When Sr2Pb2ErCu3O8 (space group P4/mmm) is calculated with r2SCAN+U (remark: 4f levels left out), the theoretical band gap is 1.1 eV. We ran EV93 on Mn3B2 (101) (space group P4/mbm) (7.7 Å thick layer) and found that its theoretical band gap is 0.0 eV. We ran HSE06 hybrid DFT on KAg3TiS4 (space group P-43m) and found that its theoretical band gap is 2.5 eV. We ran HSE06 hybrid DFT on CaInAuAl (space group Cmc21) and found that its theoretical band gap is 0.0 eV. When BN (space group F-43m) (-2% biaxial strain in the (111) plane) is calculated with DFT-LDA, the theoretical band gap is 4.5 eV. Experimentally, unstrained BN (zincblende, F-43m) has a band gap of 6.4 eV (300 K, indirect). We ran an optimally tuned hybrid with spin-orbit coupling on ScNb3O6 (space group P6_322) and found that its theoretical band gap is 1.8 eV. When defect chalcopyrite ZnGa2S4 is calculated with HSE06 hybrid DFT, the theoretical band gap is 3.5 eV. When Cd3Pb2Se5 (space group Imm2) (same cell size and shape as Cd3Hg2Se5) is calculated with HSE06 hybrid DFT, the theoretical band gap is 1.7 eV. We ran HSE06 hybrid DFT on BePb3STe3 (space group R3m) and found that its theoretical band gap is 1.1 eV. When SrCa2BiN3 (space group I-42m) is calculated with r2SCAN meta-GGA, the theoretical band gap is 1.5 eV. We ran r2SCAN meta-GGA on Ba2DyCu3O7 (space group Pmmm) (remark: 4f levels left out) and found that its theoretical band gap is 0.0 eV. When NbTe3 (space group Cmcm) is calculated with vdW-DF3-opt2, the theoretical band gap is 0.0 eV. We ran HSE06 hybrid DFT on CdHgSe2 (space group Imma) and found that its theoretical band gap is 0.0 eV. When Li2Mo4O4(OH)N3 (space group C2/m) is calculated with r2SCANh, the theoretical band gap is 1.0 eV. When ThB2O5 (space group P2_1/c) is calculated with PBE0, the theoretical band gap is 7.5 eV. We ran r2SCAN meta-GGA on MnPd4Al (space group Cmmm) and found that its theoretical band gap is 0.0 eV.